First-principles data

Formula  Space group  Theory  Result
orthorhombic Ru2In3Pb  Pmma, #51  r2SCAN  volume of the conventional unit cell (12 atoms) 260.3 Å³; volume per atom 21.69 Å³
tetragonal MgAl2Se4  P-42m, #111  LDA  unit-cell volume 170.2 Å³; number of formula units Z 1